r²SCAN run on WCu₄ [C2/m] finished: cell volume V = 127.1 Å³, number of formula units Z = 2
CHGNet 0.3.0 (machine-learned potential) run on MgZnO2 [R-3m] finished: cell volume V (hexagonal axes, 12 atoms) = 118.6 Å³, volume per atom = 9.884 Å³
HSE06 run on BaLu2O4 [Fd-3m] finished: cell volume V (Z = 8) = 946.8 Å³
HSE06 run on Mg₃Ir₂RhSi₃ [P6̄2m] finished: cell volume V = 130.5 Å³, number of formula units Z = 1, volume per atom = 14.50 Å³
r²SCAN run on yttrium sulphate [Pbcn] finished: cell volume V (68 atoms) = 1107 Å³, volume per atom = 16.28 Å³
GGA-PBEsol run on In₃GaN₄ [I4̄2m] finished: cell volume V = 229.7 Å³, number of formula units Z = 2
LDA run on Al2SbAs [P-4m2] finished: cell volume V = 101.0 Å³, number of formula units Z = 1, volume per atom = 25.25 Å³
r²SCAN run on IrPtGe [F4̄3m] finished: cell volume V (12 atoms) = 191.9 Å³
GGA-PBEsol run on Sr₄S₃O [Pm3̄m] finished: cell volume V (8 atoms) = 197.5 Å³
PBE+D3(BJ) run on wurtzite zinc(II) sulfide [P6₃mc] finished: cell volume V = 77.65 Å³, number of atoms in the cell = 4
LAK run on MgZn₃S₄ [Pmm2] finished: cell volume V = 167.3 Å³, number of formula units Z = 1, volume per atom = 20.92 Å³
GGA-PBEsol run on MgLa6Sn [P4/mmm] finished: cell volume V = 247.3 Å³, number of formula units Z = 1, volume per atom = 30.91 Å³